r2SCAN predicts that PdGeS3 in Pmma (temperature: 300, carriers: holes, doping: 19) has a valence-band deformation potential of 2.8 eV and an ion-clamped dielectric constant passed to AMSET of 7.5. strained cells' levels (r²SCAN, without spin-orbit coupling) gives CsBi2Br7 in P-1 a valence-band deformation potential of 1.3 eV. strained cells' levels (r²SCAN, without spin-orbit coupling) gives Cs2NaBiBr6 in I4/m (temperature: 300, bands: hse06, carriers: holes, doping: 19) a valence-band deformation potential of 0.7 eV. strained cells' levels (r²SCAN, without spin-orbit coupling) gives Al2GeI2 in I-4m2 (temperature: 300, bands: hse06, carriers: holes, doping: 19) a valence-band deformation potential of 3.4 eV. strained cells' levels (r²SCAN, without spin-orbit coupling) predicts that KTaN2 in Pna21 (temperature: 300, bands: hse06, carriers: holes, doping: 19) has a valence-band deformation potential of 3.0 eV. r2SCAN gives CsNdO2 in P63/mmc a valence-band deformation potential of 2.5 eV, a hole drift mobility along the second-best axis at room temperature from AMSET of 3 cm²/Vs, a POP share of the total hole scattering rate at room temperature (pure crystal) of 97 %, a p-type conductivity at p = 10¹⁹ cm⁻³ and 300 K (AMSET) of 8 S/cm and a hole drift mobility μ computed using AMSET at a carrier density of 10¹⁹ cm⁻³ and 300 K of 5 cm²/Vs.